Computed values

Within r2SCAN, Sc2TcAl (space group Fm-3m) is found to have a density of 4.96 g/cm³, an energy above competing phases of 33 meV/atom, a cohesive energy of 4.87 eV/atom and a states at Fermi level of 0.49 per eV per atom.

Li2ZrTeO6 (space group R-3) was studied in r2SCAN, where its density equals 5.04 g/cm³ and its cohesive energy equals 5.11 eV/atom.

hcp Cd (space group P63/mmc) (at 2 GPa) was studied in PBEsol, where its lowest optical phonon at the zone centre (negative if imaginary) equals 45.56 cm⁻¹.

YGaN2 (space group P-4m2) was studied in HSE06, where its theoretical smallest direct gap equals 2.781 eV.

the Mn-Co-Ni compound MnCoNi (space group P4/nmm) was studied in r2SCAN, where its density equals 8.10 g/cm³, its energy above competing phases equals 65 meV/atom, its cohesive energy equals 4.33 eV/atom and its states at Fermi level equals 0.46 per eV per atom.

LaNiIn (space group P-62m) was studied in r2SCAN, where its volume equals 22.4 Å³ per atom.

In2SbAs (space group P-4m2) was studied in PBEsol, where its shear modulus (Hill average) equals 22.03 GPa, its Young's modulus (Hill average) equals 57.39 GPa, its highest zone-centre vibration of the computed cell equals 196.7 cm⁻¹, its energy of mixing from InAs and InSb in the F-43m structure equals 21.21 meV/atom, its Poisson's ratio (Hill average) equals 0.303 and its longitudinal speed of sound in a polycrystal equals 3.715 km/s.

Within PBEsol, the ruthenium cobalt platinum silicide Ru2CoPtSi8 (space group R3m) is found to have a volume of 14.4 Å³ per atom.

Within PBE, the lithium bismuth sulfide LiBiS2 (space group P2/m) is found to have a density of 4.88 g/cm³, an energy above competing phases of 23 meV/atom and a cohesive energy of 3.29 eV/atom.

RbNbO2Cl2 (space group P2_1/m) (gap: HSE06, wavelength: 589, thickness: 500) was studied in an independent-particle absorption spectrum (r²SCAN+rVV10, shifted to HSE06's gap), where its theoretical height of the onset of absorption above the band gap equals 0.16 eV, its spread of the onset of absorption between polarisations equals 0.70 eV, its absorption coefficient at 589 nm equals 0.00 per μm, its limiting solar efficiency of a film 500 nm thick equals 0.3 %, its refractive index at 589 nm equals 1.98 and its birefringence at 589 nm equals 0.140.

Within PBEsol, a neutral Cu interstitial in rhombohedral GeSe (space group R3m) (32-atom cell, Se-rich) is found to have a formation energy of 1.36 eV.

Within PBE, Ti4Re (space group I4/m) is found to have a formation energy of -0.19 eV per atom.

the palladium scandium iodide PdSc6I10 (space group P-1) was studied in HSE06, where its theoretical least direct gap equals 1.02 eV.

Within PET-OMat-S (machine-learned potential), rhombohedral NaN3 is found to have an elastic constant C44 of 2.83 GPa and a Poisson's ratio (Hill average) of 0.353.

GaAl2P2As (space group I-4m2) was studied in PBE, where its hole mass (harmonic mean over directions) equals 0.253 m_e.

cubic antiperovskite La3AlN (on the lattice of La3InN) was studied in MACE-MPA-0 (machine-learned potential), where its shear modulus (Hill average) equals 32.33 GPa, its Young's modulus (Hill average) equals 81.27 GPa, its elastic constant C11 equals 99.13 GPa, its elastic constant C12 equals 34.00 GPa, its elastic constant C44 equals 32.18 GPa and its Poisson's ratio (Hill average) equals 0.257.

the yttrium germanide YGe3 (space group Cmcm) was studied in vdW-DF-cx, where its formation energy equals -0.55 eV per atom.

Within r²SCAN+U, the iron aluminum oxide FeAlO3 (space group R32) is found to have a formation energy of -2.52 eV per atom.

Within PBE, the manganese iridium silicide Mn3IrSi (space group P2_13) (no spin) is found to have a formation energy of -0.07 eV per atom.

Within PBE, the cesium potassium yttrium chloride Cs2KYCl6 (space group Fm-3m) is found to have a density of 2.76 g/cm³, an energy above competing phases of 1 meV/atom and a cohesive energy of 3.72 eV/atom.

AgCNi3 (space group Pm-3m) (on the lattice of MgCNi3) was studied in revPBE, where its magnetic moment equals 0.14 μB per atom.

the Nb-Mo-Sn compound NbMoSn (space group Cmcm) was studied in r2SCAN, where its formation energy equals 0.00 eV per atom.

Within r2SCAN, Mo5SiB2 (T2) (no spin) is found to have a formation energy of -0.42 eV per atom.

Within r2SCAN, the scandium hafnium silicide Sc3Hf2Si3 (space group Cmcm) is found to have a formation energy of -0.78 eV per atom.